First-principles data

- CRhW$_{2}$ in #194: DFT-LDA cell volume (Z = 2) 100.7 Å³
- cubic O$_{3}$SrTi: PET-OMat-S (machine-learned potential) cell volume V (5 atoms) 61.29 Å³
- C$_{2}$GeSi$_{3}$ in #119: PET-OMat-S (machine-learned potential) unit cell volume (12 atoms) 161.3 Å³
- AlBa$_{2}$SiZn$_{2}$ in #187: PET-MAD-S 1.6 (machine-learned potential) conventional cell volume (Z = 1) 169.4 Å³
- CuScSn2O6 in Amm2: GGA-PBEsol unit cell volume (Z = 2) 262.1 Å³
- Nd$_{2}$O$_{7}$Pt$_{2}$ in #227: HSE06 hybrid DFT cell volume 1118 Å³, number of atoms in the cell 88
- beta-GaS in #194: HSE06+D3 cell volume V (Z = 4) 167.0 Å³
- HfS2 in Fd-3m: GGA-PBEsol cell volume V (Z = 16) 1065 Å³
- anatase HfO$_{2}$: MACE-MPA-0 (machine-learned potential) volume of the unit cell 171.0 Å³, number of atoms in the cell 12
- scheelite-type IKO$_{4}$: r2SCAN+rVV10 unit-cell volume (Z = 4) 397.7 Å³
- AsBa$_{4}$BiHg$_{2}$Sb$_{2}$ in #6: HSE06 hybrid DFT cell volume V (Z = 1) 368.5 Å³
- Cu$_{3}$NiSr$_{2}$ in #69: r2SCAN meta-GGA unit cell volume (Z = 8) 1028 Å³, volume per atom 21.41 Å³
- Pd$_{2}$Zr in #139: r2SCAN meta-GGA conventional cell volume 103.1 Å³, number of atoms in the cell 6
- CdHg3Te4 in I-42m: LAK conventional cell volume 605.8 Å³, number of formula units Z 2
- Br$_{3}$GeI$_{3}$LaNa in #143: GGA-PBE unit cell volume (9 atoms) 298.5 Å³
- C$_{10}$H$_{12}$N$_{2}$O$_{4}$ in #2: r2SCAN+D3(BJ) unit cell volume (Z = 1) 239.4 Å³
- CdClF in P4/nmm: PBE0 unit cell volume (Z = 2) 110.4 Å³, volume per atom 18.40 Å³
- Mg3Rh4As in I4/mmm: r2SCAN meta-GGA volume of the conventional unit cell (Z = 2) 228.3 Å³
- Si$_{3}$Sn in #122: GGA-PBEsol unit cell volume 370.3 Å³, number of formula units Z 4, volume per atom 23.14 Å³
- MgZnTe2 in P-4m2: PET-OMAD-S (machine-learned potential) volume of the unit cell (4 atoms) 122.4 Å³, volume per atom 30.60 Å³
- Ba$_{2}$O$_{4}$Zr in #55: r2SCAN meta-GGA unit-cell volume (Z = 2) 237.9 Å³, volume per atom 16.99 Å³
- GaAl2As3 in I-4m2: GGA-PBEsol cell volume V (Z = 2) 274.2 Å³
- Co$_{2}$Mn$_{2}$Ni$_{5}$ in #12: GGA-PBEsol conventional cell volume 192.5 Å³, number of formula units Z 2
- AgMnPd$_{2}$ in #123: r2SCAN meta-GGA conventional cell volume (Z = 1) 61.68 Å³, volume per atom 15.42 Å³